Computed values

AM05 predicts that Rb2NaCoH6 (P-3m1, No. 164) has a theoretical band gap of 1.8 eV.
HISS predicts that Fe9Ge (C2/m) (at 10 GPa) has a theoretical band gap of 0.0 eV.
hybrid DFT (HSE06) gives La3Cu3Sb4 (I-43d, No. 220) a theoretical band gap of 0.5 eV.
HSEsol gives Ag4MgCd8In3Se15I (Pm, No. 6) a theoretical band gap of 1.2 eV.